Calculated properties

AuPd<sub>5</sub>Y<sub>6</sub> (Immm, No. 71)
functional: DFT (r2SCAN)
plasma frequency: 5.70 eV
rms Fermi velocity ⟨v_F²⟩^(1/2): 6.71 ×10⁵ m/s
ρ·λ: 10.6 ×10⁻¹⁶ Ω m²
minimum plasma frequency: 5.50 eV
highest plasma frequency ω<sub>p</sub> in any direction: 5.90 eV
ρ × λ (best axis): 10.0 ×10⁻¹⁶ Ω m²

MgAuBi (F-43m)
functional: r²SCAN+rVV10
plasma frequency: 4.21 eV
rms Fermi velocity ⟨v_F²⟩^(1/2): 9.19 ×10⁵ m/s
ρ·λ: 26.5 ×10⁻¹⁶ Ω m²

SnNi<sub>8</sub>Mg<sub>3</sub> (R3m, No. 160)
functional: DFT (r2SCAN)
plasma frequency: 3.90 eV
rms Fermi velocity ⟨v_F²⟩^(1/2): 2.94 ×10⁵ m/s
ρ·λ: 9.85 ×10⁻¹⁶ Ω m²
minimum plasma frequency: 3.85 eV
highest plasma frequency ω<sub>p</sub> in any direction: 3.92 eV
ρ × λ (best axis): 9.77 ×10⁻¹⁶ Ω m²

BaAu7Ge2 (Cmmm)
functional: DFT (r2SCAN)
plasma frequency: 3.97 eV
rms Fermi velocity ⟨v_F²⟩^(1/2): 7.30 ×10⁵ m/s
ρ·λ: 24.3 ×10⁻¹⁶ Ω m²
minimum plasma frequency: 3.69 eV
highest plasma frequency ω<sub>p</sub> in any direction: 4.31 eV
ρ × λ (best axis): 21.3 ×10⁻¹⁶ Ω m²

Ta10Nb (C2/m)
functional: DFT (r2SCAN)
plasma frequency: 7.41 eV
rms Fermi velocity ⟨v_F²⟩^(1/2): 5.53 ×10⁵ m/s
ρ·λ: 5.20 ×10⁻¹⁶ Ω m²
minimum plasma frequency: 6.83 eV
highest plasma frequency ω<sub>p</sub> in any direction: 8.13 eV
ρ × λ (best axis): 4.22 ×10⁻¹⁶ Ω m²

Hf4ZrRu5 (P4/mmm)
functional: DFT (r2SCAN)
plasma frequency: 4.09 eV
rms Fermi velocity ⟨v_F²⟩^(1/2): 7.68 ×10⁵ m/s
ρ·λ: 23.3 ×10⁻¹⁶ Ω m²
minimum plasma frequency: 3.88 eV
highest plasma frequency ω<sub>p</sub> in any direction: 4.20 eV
ρ × λ (best axis): 22.2 ×10⁻¹⁶ Ω m²

Zn<sub>2</sub>Rh<sub>5</sub>V (I4/mmm, No. 139)
functional: DFT (r2SCAN)
plasma frequency: 4.07 eV
rms Fermi velocity ⟨v_F²⟩^(1/2): 3.91 ×10⁵ m/s
ρ·λ: 12.5 ×10⁻¹⁶ Ω m²
minimum plasma frequency: 4.06 eV
highest plasma frequency ω<sub>p</sub> in any direction: 4.10 eV
ρ × λ (best axis): 11.4 ×10⁻¹⁶ Ω m²

Mn<sub>2</sub>CaGe<sub>2</sub> (I4/mmm, No. 139)
functional: DFT (r2SCAN)
plasma frequency: 1.37 eV
rms Fermi velocity ⟨v_F²⟩^(1/2): 2.43 ×10⁵ m/s
ρ·λ: 66.8 ×10⁻¹⁶ Ω m²
minimum plasma frequency: 1.29 eV
highest plasma frequency ω<sub>p</sub> in any direction: 1.41 eV
ρ × λ (best axis): 63.9 ×10⁻¹⁶ Ω m²

AgSc<sub>2</sub> (I4/mmm, No. 139)
functional: DFT (r2SCAN)
plasma frequency: 3.71 eV
rms Fermi velocity ⟨v_F²⟩^(1/2): 3.60 ×10⁵ m/s
ρ·λ: 15.7 ×10⁻¹⁶ Ω m²
minimum plasma frequency: 2.22 eV
highest plasma frequency ω<sub>p</sub> in any direction: 4.27 eV
ρ × λ (best axis): 12.6 ×10⁻¹⁶ Ω m²

PaHTeBr (R3m, No. 160)
functional: r²SCAN+rVV10
plasma frequency: 0.64 eV
rms Fermi velocity ⟨v_F²⟩^(1/2): 0.83 ×10⁵ m/s
ρ·λ: 130 ×10⁻¹⁶ Ω m²
minimum plasma frequency: 0.28 eV
highest plasma frequency ω<sub>p</sub> in any direction: 0.76 eV
ρ × λ (best axis): 104 ×10⁻¹⁶ Ω m²

YScGa6 (P4/mmm)
functional: DFT (r2SCAN)
plasma frequency: 6.69 eV
rms Fermi velocity ⟨v_F²⟩^(1/2): 8.57 ×10⁵ m/s
ρ·λ: 10.3 ×10⁻¹⁶ Ω m²
minimum plasma frequency: 6.66 eV
highest plasma frequency ω<sub>p</sub> in any direction: 6.77 eV
ρ × λ (best axis): 10.1 ×10⁻¹⁶ Ω m²

BiPt<sub>9</sub>Sc<sub>2</sub> (P4/mmm, No. 123)
functional: DFT (r2SCAN)
plasma frequency: 2.57 eV
rms Fermi velocity ⟨v_F²⟩^(1/2): 2.88 ×10⁵ m/s
ρ·λ: 23.4 ×10⁻¹⁶ Ω m²
minimum plasma frequency: 2.23 eV
highest plasma frequency ω<sub>p</sub> in any direction: 2.73 eV
ρ × λ (best axis): 21.7 ×10⁻¹⁶ Ω m²

Zn<sub>2</sub>BaGe<sub>2</sub> (I4/mmm, No. 139)
functional: DFT (r2SCAN)
plasma frequency: 6.11 eV
rms Fermi velocity ⟨v_F²⟩^(1/2): 10.1 ×10⁵ m/s
ρ·λ: 14.2 ×10⁻¹⁶ Ω m²
minimum plasma frequency: 4.07 eV
highest plasma frequency ω<sub>p</sub> in any direction: 6.91 eV
ρ × λ (best axis): 11.8 ×10⁻¹⁶ Ω m²

Au<sub>2</sub>ZrSc (Pm, No. 6)
functional: DFT (r2SCAN)
plasma frequency: 3.20 eV
rms Fermi velocity ⟨v_F²⟩^(1/2): 3.52 ×10⁵ m/s
ρ·λ: 18.3 ×10⁻¹⁶ Ω m²
minimum plasma frequency: 2.00 eV
highest plasma frequency ω<sub>p</sub> in any direction: 4.38 eV
ρ × λ (best axis): 10.1 ×10⁻¹⁶ Ω m²

Co<sub>3</sub>YSi<sub>7</sub> (R-3c, No. 167)
functional: DFT (r2SCAN)
plasma frequency: 2.03 eV
rms Fermi velocity ⟨v_F²⟩^(1/2): 3.49 ×10⁵ m/s
ρ·λ: 47.5 ×10⁻¹⁶ Ω m²
minimum plasma frequency: 1.43 eV
highest plasma frequency ω<sub>p</sub> in any direction: 2.27 eV
ρ × λ (best axis): 38.0 ×10⁻¹⁶ Ω m²

CuBaAs<sub>2</sub> (Fmm2, No. 42)
functional: DFT (r2SCAN)
plasma frequency: 3.01 eV
rms Fermi velocity ⟨v_F²⟩^(1/2): 3.53 ×10⁵ m/s
ρ·λ: 20.6 ×10⁻¹⁶ Ω m²
minimum plasma frequency: 1.14 eV
highest plasma frequency ω<sub>p</sub> in any direction: 3.73 eV
ρ × λ (best axis): 14.2 ×10⁻¹⁶ Ω m²

NbVSe5 (P21/m)
functional: r²SCAN+rVV10
plasma frequency: 1.69 eV
rms Fermi velocity ⟨v_F²⟩^(1/2): 2.75 ×10⁵ m/s
ρ·λ: 53.6 ×10⁻¹⁶ Ω m²
minimum plasma frequency: 0.30 eV
highest plasma frequency ω<sub>p</sub> in any direction: 2.80 eV
ρ × λ (best axis): 19.5 ×10⁻¹⁶ Ω m²

Pt<sub>2</sub>Rh<sub>3</sub>Co<sub>2</sub> (Cmmm, No. 65)
functional: DFT (r2SCAN)
plasma frequency: 5.28 eV
rms Fermi velocity ⟨v_F²⟩^(1/2): 3.91 ×10⁵ m/s
ρ·λ: 7.57 ×10⁻¹⁶ Ω m²
minimum plasma frequency: 2.04 eV
highest plasma frequency ω<sub>p</sub> in any direction: 6.32 eV
ρ × λ (best axis): 5.29 ×10⁻¹⁶ Ω m²

SnTiS<sub>2</sub> (R-3m, No. 166)
functional: DFT (r2SCAN)
plasma frequency: 5.14 eV
rms Fermi velocity ⟨v_F²⟩^(1/2): 6.11 ×10⁵ m/s
ρ·λ: 12.7 ×10⁻¹⁶ Ω m²
minimum plasma frequency: 3.55 eV
highest plasma frequency ω<sub>p</sub> in any direction: 5.78 eV
ρ × λ (best axis): 10.7 ×10⁻¹⁶ Ω m²

AgRuAs (P4/nmm, No. 129)
functional: DFT (r2SCAN)
plasma frequency: 2.85 eV
rms Fermi velocity ⟨v_F²⟩^(1/2): 4.93 ×10⁵ m/s
ρ·λ: 33.5 ×10⁻¹⁶ Ω m²
minimum plasma frequency: 1.87 eV
highest plasma frequency ω<sub>p</sub> in any direction: 3.23 eV
ρ × λ (best axis): 26.3 ×10⁻¹⁶ Ω m²

Ta4NbW3 (Pmmm)
functional: DFT (r2SCAN)
plasma frequency: 7.02 eV
rms Fermi velocity ⟨v_F²⟩^(1/2): 6.01 ×10⁵ m/s
ρ·λ: 6.58 ×10⁻¹⁶ Ω m²
minimum plasma frequency: 6.21 eV
highest plasma frequency ω<sub>p</sub> in any direction: 7.89 eV
ρ × λ (best axis): 5.14 ×10⁻¹⁶ Ω m²

Li23Sr6 (Fm-3m)
functional: DFT (r2SCAN)
plasma frequency: 3.83 eV
rms Fermi velocity ⟨v_F²⟩^(1/2): 5.16 ×10⁵ m/s
ρ·λ: 18.4 ×10⁻¹⁶ Ω m²